Simulation summary

compound  symmetry  theory  other spins edge below the valence band top [eV]  other spins edge above the conduction band bottom [eV]
Cs2NaCmI6  No. 225  r²SCAN+rVV10  0.00  0.72
Na2Fe2Cl7  No. 4  r²SCAN+U+rVV10  0.86  2.01